Simulation summary

* tetragonal WSiO4 [I41md]: SOGGA unit-cell volume (24 atoms) 225.2 Å³
* MgSr2TeO6 [P4/mmm]: DFT (LDA) unit-cell volume (Z = 1) 125.4 Å³, volume per atom 12.54 Å³
* triclinic Cs4TlZr7Ti4Nb7O42 [P1]: r2SCANh unit-cell volume 1112 Å³, number of formula units Z 1
* orthorhombic BiCd2O2(PO4) [Pna21]: DFT-r2SCAN unit-cell volume 558.8 Å³, number of atoms in the cell 40, volume per atom 13.97 Å³